PET-OMat-S (machine-learned potential) predicts that YRuP in P-62m has a conventional cell volume (Z = 3) of 153.3 Å³ and a volume per atom of 17.04 Å³.

DFT-r2SCAN predicts that Cs₂BaSnTe₄ in I-42m has a conventional cell volume (16 atoms) of 712.5 Å³.

DFT-r2SCAN gives HfTi3Ir4 in Imm2 a conventional cell volume of 248.0 Å³ and a number of formula units Z of 2.

MACE-MPA-0 (machine-learned potential) predicts that Tl₂Li₂SnS₄ in Ibam has a conventional cell volume of 909.4 Å³, a number of atoms in the cell of 36 and a volume per atom of 25.26 Å³.

DFT-r2SCAN predicts that Nb₅Si₃ in I4/mcm has a conventional cell volume (32 atoms) of 511.4 Å³.

PET-OMAD-S (machine-learned potential) gives beta-Mg₂Si a conventional cell volume (Z = 4) of 252.7 Å³.

PBE+D3(BJ) predicts that NaCl-type AgI has a conventional cell volume of 219.2 Å³ and a number of atoms in the cell of 8.

DFT-HSE06 gives BaSr₂CaSe₄ in P2/m a conventional cell volume of 249.5 Å³ and a number of formula units Z of 1.